{"compound": "L12 TaIr3", "method": "DFT (PBEsol)", "unit-cell volume (4 atoms) [Å³]": 58.55, "volume per atom [Å³]": 14.64}